formula	symmetry	functional	crystal density [g/cm3]	energy relative to competing phases [meV per atom]	cohesive energy Ec [eV/atom]	total DOS at the Fermi energy [per eV per atom]
BiNi3S3	C2	DFT (r2SCAN)	6.52	76	3.93	0.42
CeCo2P2	I4/mmm	DFT (r2SCAN)	7.42	-44	5.06	0.20